First-principles data

Ir1 O4 Tl4 (C2/m, #12) was studied in GGA-PBEsol, where its unit cell volume equals 353.4 Å³ and its number of atoms in the cell equals 18. ordered In0.75Al0.25P0.5As0.5 (C2, #5) was studied in r²SCAN, where its unit-cell volume (16 atoms) equals 408.9 Å³. F4 Fe2 Mn1 O2 (Pbcn, #60) was studied in r2SCAN+U+rVV10, where its conventional cell volume (Z = 4) equals 405.4 Å³. Cs1 Lu1 O2 (P63/mmc, #194) was studied in HSE, where its cell volume V equals 141.7 Å³ and its number of atoms in the cell equals 8. Ti2MoPt (Fm-3m) was studied in GGA-PBEsol, where its cell volume V (16 atoms) equals 239.5 Å³. Li3 Rh1 Si1 (Cmcm, #63) was studied in r2SCAN+rVV10, where its unit-cell volume (20 atoms) equals 287.6 Å³. O1 Ru1 Zr3 (Pnma, #62) was studied in r²SCAN, where its unit cell volume (Z = 4) equals 335.6 Å³ and its volume per atom equals 16.78 Å³. KRhSeS (P3m1) was studied in GGA-PBE, where its unit cell volume equals 88.60 Å³ and its number of atoms in the cell equals 4. Cu1 In2 S2 Sb1 (I-4m2, #119) was studied in GGA-PBE, where its unit-cell volume (12 atoms) equals 315.6 Å³. zinc-blende GaSb (F-43m) was studied in GGA-PBE, where its volume of the unit cell (8 atoms) equals 239.8 Å³ and its volume per atom equals 29.97 Å³. Within r²SCAN, Mo1 Rh1 V1 (P4/nmm, #129) is found to have a unit-cell volume of 86.10 Å³, a number of atoms in the cell of 6 and a volume per atom of 14.35 Å³. Within HSE, Hg1 Pt1 S2 (P3m1, #156) (remark: doubtful: it relaxed to a cell whose proportions differ from the given one's by over 8%) is found to have a unit cell volume (Z = 1) of 102.4 Å³.